Formula & Space group & Method & Result \\
\hline
SrS3 & Aea2 & rev-vdW-DF2 & V/N 24.4 Å³/atom \\
cubic ZrK2TeO6 & Fm-3m & DFT-r2SCAN & Te–O nearest-neighbor distance 1.93 Å; Zr–O nearest-neighbor distance 2.09 Å; K–O nearest-neighbor distance 2.84 Å \\
tetragonal SnMg2SiAs4 & I-4 & r²SCAN+rVV10 shifted to the HSE06 gap & refractive index for 589 nm light polarised normal to the c axis 3.58; nc(589 nm) 3.69 \\
tetragonal SrPb2BaO4 & P4/mmm & SevenNet-l3i5 (machine-learned potential) & E_f -1.76 eV per atom \\